Computed values

Task: estimate the HSE06 hybrid DFT result for ordered AlAs0.4Sb0.6 (R3m, No. 160).
Answer: conventional cell volume (hexagonal axes) 801.4 Å³ and number of atoms in the cell 30

Task: estimate the DFT (PBEsol) result for Hf3TiRh2 (P4mm).
Answer: cell volume 104.1 Å³, number of formula units Z 1 and volume per atom 17.35 Å³

Task: estimate the PET-MAD-S 1.6 (machine-learned potential) result for Cu5Ca (F-43m, No. 216).
Answer: unit cell volume 343.0 Å³, number of formula units Z 4 and volume per atom 14.29 Å³

Q: What does r²SCAN+rVV10 give for rock-salt AgCl (Fm-3m)?
A: The unit-cell volume is 166.3 Å³ and the number of formula units Z is 4.

Task: estimate the r²SCAN+U result for Cu3Ca2O5 (Immm, No. 71).
Answer: unit cell volume (20 atoms) 225.2 Å³

Q: What does r2SCAN meta-GGA give for chalcopyrite copper aluminum disulfide?
A: The unit-cell volume (Z = 4) is 293.1 Å³.

Task: estimate the r²SCAN+rVV10 result for chalcopyrite CuBSe2.
Answer: cell volume 267.4 Å³ and number of atoms in the cell 16

Q: What does r2SCAN meta-GGA give for Ag2CsHS2 (P3m1, No. 156)?
A: The conventional cell volume (6 atoms) is 141.7 Å³ and the volume per atom is 23.62 Å³.